Simulation summary

CuTiO3 (P-1, No. 2)
functional: a learned potential, harmonic, on a structure that the potential relaxed and DFT didn't
MLIP-predicted lowest ω_opt(Γ) (< 0 if imaginary): 133 cm⁻¹
maximum phonon frequency at Γ from a machine-learned interatomic potential (no NAC): 754 cm⁻¹
lowest vibrational wavenumber among modes that double the unit cell (machine-learned force field, negative when imaginary): 87 cm⁻¹
wavenumber of the largest imaginary mode from a machine-learned force field (written as negative, 0 if absent): 0 cm⁻¹
upper limit of the phonon spectrum predicted by an ML potential: 829 cm⁻¹
first moment of the normalised phonon DOS from a machine-learned potential: 379 cm⁻¹

ordered K0.25Na2.75AlF6 (R3, No. 146)
functional: a learned potential, harmonic, on a structure that the potential relaxed and DFT didn't
MLIP-predicted lowest ω_opt(Γ) (< 0 if imaginary): 54 cm⁻¹
maximum phonon frequency at Γ from a machine-learned interatomic potential (no NAC): 639 cm⁻¹
lowest vibrational wavenumber among modes that double the unit cell (machine-learned force field, negative when imaginary): 47 cm⁻¹
wavenumber of the largest imaginary mode from a machine-learned force field (written as negative, 0 if absent): 0 cm⁻¹
upper limit of the phonon spectrum predicted by an ML potential: 684 cm⁻¹
first moment of the normalised phonon DOS from a machine-learned potential: 288 cm⁻¹

CaCr2O4 (P21/m)
functional: a learned potential, harmonic, on a structure that the potential relaxed and DFT didn't
MLIP-predicted lowest ω_opt(Γ) (< 0 if imaginary): 147 cm⁻¹
maximum phonon frequency at Γ from a machine-learned interatomic potential (no NAC): 616 cm⁻¹
lowest vibrational wavenumber among modes that double the unit cell (machine-learned force field, negative when imaginary): 58 cm⁻¹
wavenumber of the largest imaginary mode from a machine-learned force field (written as negative, 0 if absent): 0 cm⁻¹
upper limit of the phonon spectrum predicted by an ML potential: 690 cm⁻¹
first moment of the normalised phonon DOS from a machine-learned potential: 396 cm⁻¹